| Compound | Symmetry | Method | Result |
|---|---|---|---|
| Hf₂Ti₃P₂ | C2/m | r2SCAN | field gradient Vzz (Hf) -14.9 ×10²¹ V/m²; field gradient's asymmetry (Hf) 0.19; quadrupole coupling size (Hf) 1214 MHz; highest NQR line (Hf) 259 MHz; field gradient Vzz (P) 2.23 ×10²¹ V/m²; field gradient's asymmetry (P) 0.83 |
| CoPt₃O₈ | R3̄m | r2SCAN+rVV10 | field gradient Vzz (Co) 8.08 ×10²¹ V/m²; field gradient's asymmetry (Co) 0.00; quadrupole coupling size (Co) 82.1 MHz; highest NQR line (Co) 17.6 MHz |
| La₂YTe₄ | I4̄2d | r2SCAN+rVV10 | field gradient Vzz (La) 4.11 ×10²¹ V/m²; field gradient's asymmetry (La) 0.45; quadrupole coupling size (La) 20.5 MHz; highest NQR line (La) 4.30 MHz; field gradient Vzz (Y) 5.17 ×10²¹ V/m²; field gradient's asymmetry (Y) 0.00 |
| Zr₂PdCu₃Al₂ | P3m1 | r2SCAN | field gradient Vzz (Pd) -1.72 ×10²¹ V/m²; field gradient's asymmetry (Pd) 0.00; quadrupole coupling size (Pd) 27.4 MHz; highest NQR line (Pd) 8.23 MHz |
| Rb2LiPbI5 | Cmc21 | r2SCAN+rVV10 | field gradient Vzz (Li) 0.098 ×10²¹ V/m²; field gradient's asymmetry (Li) 0.35; quadrupole coupling size (Li) 0.094 MHz; highest NQR line (Li) 0.048 MHz; field gradient Vzz (Pb) -12.7 ×10²¹ V/m²; field gradient's asymmetry (Pb) 0.33 |
| SrRhZn | P4/nmm | r2SCAN | field gradient Vzz (Sr) 0.78 ×10²¹ V/m²; field gradient's asymmetry (Sr) 0.00; quadrupole coupling size (Sr) 5.77 MHz; highest NQR line (Sr) 0.962 MHz; field gradient Vzz (Rh) 6.59 ×10²¹ V/m²; field gradient's asymmetry (Rh) 0.00 |
| SrIrGe | P6₃/mmc | r2SCAN | field gradient Vzz (Sr) -6.82 ×10²¹ V/m²; field gradient's asymmetry (Sr) 0.00; quadrupole coupling size (Sr) 50.3 MHz; highest NQR line (Sr) 8.39 MHz; field gradient Vzz (Ge) 12.2 ×10²¹ V/m²; field gradient's asymmetry (Ge) 0.00 |
| AuGeSe | Pca2₁ | r2SCAN | field gradient Vzz (Ge) 1.82 ×10²¹ V/m²; field gradient's asymmetry (Ge) 0.34; quadrupole coupling size (Ge) 8.64 MHz; highest NQR line (Ge) 1.43 MHz; field gradient Vzz (Se) -3.89 ×10²¹ V/m²; field gradient's asymmetry (Se) 0.96 |
| CaCoTeO₆ | C2 | r2SCAN+U | field gradient Vzz (Ca) -1.95 ×10²¹ V/m²; field gradient's asymmetry (Ca) 0.06; quadrupole coupling size (Ca) 1.93 MHz; highest NQR line (Ca) 0.412 MHz; field gradient Vzz (Co) -16.8 ×10²¹ V/m²; field gradient's asymmetry (Co) 0.04 |
| Ca₂PuTiN₄ | P2/m | r2SCAN | field gradient Vzz (Ti) -4.06 ×10²¹ V/m²; field gradient's asymmetry (Ti) 0.35; quadrupole coupling size (Ti) 24.3 MHz; highest NQR line (Ti) 5.14 MHz |
| LaHfTiIr2 | I-4m2 | r2SCAN | field gradient Vzz (Ti) 3.39 ×10²¹ V/m²; field gradient's asymmetry (Ti) 0.00; quadrupole coupling size (Ti) 20.2 MHz; highest NQR line (Ti) 4.34 MHz |
| NiPd₈Ag₂ | C2/m | r2SCAN | field gradient Vzz (Ni) 2.20 ×10²¹ V/m²; field gradient's asymmetry (Ni) 0.99; quadrupole coupling size (Ni) 8.61 MHz; highest NQR line (Ni) 4.96 MHz; field gradient Vzz (Ag) -0.89 ×10²¹ V/m²; field gradient's asymmetry (Ag) 0.13 |
| ordered Ag₂Te₀.₅S₀.₅ | Imma | r2SCAN | field gradient Vzz (Te) 13.3 ×10²¹ V/m²; field gradient's asymmetry (Te) 0.55; field gradient Vzz (S) 0.64 ×10²¹ V/m²; field gradient's asymmetry (S) 0.69; quadrupole coupling size (S) 1.08 MHz; highest NQR line (S) 0.581 MHz |
| AgGaO(SO₄) | C2/c | r2SCAN | field gradient Vzz (Ag) -8.34 ×10²¹ V/m²; field gradient's asymmetry (Ag) 0.50; field gradient Vzz (Ga) -23.1 ×10²¹ V/m²; field gradient's asymmetry (Ga) 0.24; quadrupole coupling size (Ga) 95.5 MHz; highest NQR line (Ga) 48.2 MHz |
| ordered CuSe₀.₅S₀.₅ | I4̄2d | r2SCAN | field gradient Vzz (Cu) 1.66 ×10²¹ V/m²; field gradient's asymmetry (Cu) 0.99; quadrupole coupling size (Cu) 8.80 MHz; highest NQR line (Cu) 5.07 MHz; field gradient Vzz (Se) 1.17 ×10²¹ V/m²; field gradient's asymmetry (Se) 0.00 |
| BaCr2Nb2O11 | C2 | r2SCAN+U | field gradient Vzz (Ba) -12.4 ×10²¹ V/m²; field gradient's asymmetry (Ba) 0.02; quadrupole coupling size (Ba) 70.5 MHz; highest NQR line (Ba) 35.3 MHz; field gradient Vzz (Cr) -7.63 ×10²¹ V/m²; field gradient's asymmetry (Cr) 0.80 |
| HfOSCl₆ | P2₁/c | r2SCAN+rVV10 | field gradient Vzz (Hf) 6.40 ×10²¹ V/m²; field gradient's asymmetry (Hf) 0.23; quadrupole coupling size (Hf) 521 MHz; highest NQR line (Hf) 111 MHz; field gradient Vzz (O) 13.0 ×10²¹ V/m²; field gradient's asymmetry (O) 0.14 |
| Mg₂Pd₅Sb | Pbam | r2SCAN | field gradient Vzz (Mg) 0.48 ×10²¹ V/m²; field gradient's asymmetry (Mg) 0.87; quadrupole coupling size (Mg) 2.33 MHz; highest NQR line (Mg) 0.628 MHz; field gradient Vzz (Sb) 5.33 ×10²¹ V/m²; field gradient's asymmetry (Sb) 0.02 |
| Sc₃ZrAl₈ | R3m | r2SCAN | field gradient Vzz (Zr) 0.11 ×10²¹ V/m²; field gradient's asymmetry (Zr) 0.00; quadrupole coupling size (Zr) 0.459 MHz; highest NQR line (Zr) 0.138 MHz |
| Y₂Sc₂Si₂C | I4/mmm | r2SCAN | field gradient Vzz (Y) -9.18 ×10²¹ V/m²; field gradient's asymmetry (Y) 0.00; field gradient Vzz (Sc) -11.7 ×10²¹ V/m²; field gradient's asymmetry (Sc) 0.01; quadrupole coupling size (Sc) 62.2 MHz; highest NQR line (Sc) 13.3 MHz |
| Nb₅Ge₃C | P6₃/mcm | r2SCAN | field gradient Vzz (Ge) 11.0 ×10²¹ V/m²; field gradient's asymmetry (Ge) 0.79; quadrupole coupling size (Ge) 52.3 MHz; highest NQR line (Ge) 8.26 MHz; field gradient Vzz (C) -0.43 ×10²¹ V/m²; field gradient's asymmetry (C) 0.00 |
| Ag₅CoF₈ | I4̄ | r2SCAN+U | field gradient Vzz (Co) 9.66 ×10²¹ V/m²; field gradient's asymmetry (Co) 0.00; quadrupole coupling size (Co) 98.1 MHz; highest NQR line (Co) 21.0 MHz |
| Sc₃MgPd₄ | R3̄m | r2SCAN | field gradient Vzz (Mg) 0.00 ×10²¹ V/m² |
| La₂PdSn₃ | Cm | r2SCAN | field gradient Vzz (Pd) 3.05 ×10²¹ V/m²; field gradient's asymmetry (Pd) 0.65; quadrupole coupling size (Pd) 48.7 MHz; highest NQR line (Pd) 13.6 MHz |